DFT results

Task: estimate the DFT-r2SCAN result for MoPt2-type WPt2 (uniaxial strain ε = -2.25% along [100]).
Answer: lowest optical phonon at the zone centre (negative if imaginary) 109.4 cm⁻¹

Q: What does MACE-MPA-0 (machine-learned potential) give for Li7O2I3 in I4/mmm, No. 139?
A: The lowest optical phonon at the zone centre (negative if imaginary) is 38.69 cm⁻¹.

Q: What does DFT-PBEsol give for Ga2Al3O8 in C2/m, No. 12 (-2% equibiaxial strain in (010))?
A: The lowest optical phonon at the zone centre (negative if imaginary) is 154.1 cm⁻¹.

Task: estimate the PET-MAD-S 1.6 (machine-learned potential) result for Ti4AuSiC2 in P-6m2, No. 187.
Answer: lowest optical phonon at the zone centre (negative if imaginary) 84.36 cm⁻¹

Task: estimate the SevenNet-l3i5 (machine-learned potential) result for Ga7P2N2Sb3 in R3m.
Answer: lowest optical phonon at the zone centre (negative if imaginary) 26.22 cm⁻¹

Q: What does DFT-r2SCAN give for AlBN2 in Pmn21, No. 31 (-1.5% equibiaxial strain in (001))?
A: The lowest optical phonon at the zone centre (negative if imaginary) is 285.6 cm⁻¹, the mean lattice thermal conductivity at 300 K is 85.82 W/(m K) and the mean lattice thermal conductivity at 300 K with a single isotope of each element is 88.00 W/(m K).

Task: estimate the HSE03 result for CaMgPH in R-3m, No. 166 (+2% equibiaxial strain in (11-20)).
Answer: lowest optical phonon at the zone centre (negative if imaginary) 113.0 cm⁻¹

Task: estimate the PET-OMat-S (machine-learned potential) result for Fe2Co in P-3m1, No. 164 ((0001) biaxial strain, ε_∥ = +3%, ε_⊥ = 0).
Answer: lowest optical phonon at the zone centre (negative if imaginary) 172.2 cm⁻¹

Task: estimate the PET-OMAD-S (machine-learned potential) result for Ge9Sn5 in R3m, No. 160 (remark: metallic, and in good metals electrons carry most of the heat; the lattice part leaves out scattering by electrons, so may be too high).
Answer: lowest optical phonon at the zone centre (negative if imaginary) 23.90 cm⁻¹, mean lattice thermal conductivity at 300 K 9.719 W/(m K), lattice thermal conductivity across the c axis at 300 K 10.85 W/(m K), lattice thermal conductivity along the c axis at 300 K 7.463 W/(m K) and mean lattice thermal conductivity at 300 K with a single isotope of each element 10.27 W/(m K)

Q: What does DFT-PBEsol give for wurtz-stannite MgCu2SiS4 (+1.5% equibiaxial strain in (001))?
A: The lowest optical phonon at the zone centre (negative if imaginary) is 58.17 cm⁻¹, the mean electronic relative permittivity is 6.875 and the long-wavelength refractive index (mean over directions) is 2.622.

Task: estimate the Stillinger-Weber (force field) result for CdHgZn2Se4 in P-42m (+4.5% shear strain between [110] and [001]).
Answer: lowest optical phonon at the zone centre (negative if imaginary) 81.75 cm⁻¹

Task: estimate the DFT-PBEsol result for MgTi2Pt3 in P4/mmm, No. 123.
Answer: lowest optical phonon at the zone centre (negative if imaginary) 65.63 cm⁻¹

Q: What does CHGNet 0.3.0 (machine-learned potential) give for hexagonal titanium diboride (uniaxial strain ε = -1.5% along [11-20])?
A: The lowest optical phonon at the zone centre (negative if imaginary) is 223.5 cm⁻¹.

Task: estimate the DFT-PBEsol result for Ti2Rh in I4/mmm, No. 139 (uniaxial strain ε = -1% along [001]).
Answer: lowest optical phonon at the zone centre (negative if imaginary) 177.9 cm⁻¹

Q: What does PET-OMAD-S (machine-learned potential) give for MoTa2NbC4 in Pmmm?
A: The lowest optical phonon at the zone centre (negative if imaginary) is -72.39 cm⁻¹.

Task: estimate the PET-OMAD-S (machine-learned potential) result for Ba2In2AgAuSe2Te4 in Amm2, No. 38.
Answer: lowest optical phonon at the zone centre (negative if imaginary) -46.57 cm⁻¹

Q: What does PET-OMat-S (machine-learned potential) give for VMoIrCu in Pmmm, No. 47?
A: The lowest optical phonon at the zone centre (negative if imaginary) is 117.6 cm⁻¹.

Task: estimate the DFT-PBEsol result for Hf2CAl in R3m, No. 160.
Answer: lowest optical phonon at the zone centre (negative if imaginary) 140.1 cm⁻¹, resistivity from phonons at 300 K (in the basal plane) 11.63 μΩ cm, resistivity from phonons at 300 K (along c) 111.7 μΩ cm, electron-phonon coupling constant λ 0.207 and electrons' mean free path at 300 K 13.06 nm

Task: estimate the DFT-r2SCAN result for CaY3Pt4Cd2 in C2, No. 5.
Answer: lowest optical phonon at the zone centre (negative if imaginary) 48.99 cm⁻¹

Q: What does LC-ωPBE give for Li2SiSSe2 in Imm2, No. 44 (lattice parameters set to Li2GeSSe2 values)?
A: The lowest optical phonon at the zone centre (negative if imaginary) is 64.06 cm⁻¹.

Task: estimate the r2SCAN+D3(BJ) result for In2Sb2S3Se3 in R3m, No. 160 (+2% equibiaxial strain in (0001)).
Answer: lowest optical phonon at the zone centre (negative if imaginary) 18.00 cm⁻¹

Task: estimate the MACE-MPA-0 (machine-learned potential) result for La6InAgZn4 in I4/mmm, No. 139 (lattice parameters set to Y6InAgZn4 values).
Answer: lowest optical phonon at the zone centre (negative if imaginary) -35.47 cm⁻¹

Task: estimate the PET-OMat-S (machine-learned potential) result for CaZnP in C2/m, No. 12.
Answer: lowest optical phonon at the zone centre (negative if imaginary) 111.3 cm⁻¹

Task: estimate the DFT-r2SCAN result for La6AsP3Se2 in C2, No. 5 (+2.4% equibiaxial strain in (100)).
Answer: lowest optical phonon at the zone centre (negative if imaginary) 88.42 cm⁻¹